Simulation summary

At the optB86b-vdW level, Au3Cu2Sn (R32, No. 155) shows a unit cell volume (hexagonal axes) of 329.1 Å³ and a number of atoms in the cell of 18.

According to r2SCAN+rVV10, Zn4Re2Te3O20 (P-3, No. 147) has a volume of the conventional unit cell (Z = 1) of 360.5 Å³.

According to HSE06, Ca3SbN (P63/mmc, No. 194) has a cell volume (Z = 4) of 468.6 Å³.

At the SOGGA level, MgPtIn (F-43m) shows a volume of the unit cell (Z = 4) of 247.5 Å³ and a volume per atom of 20.63 Å³.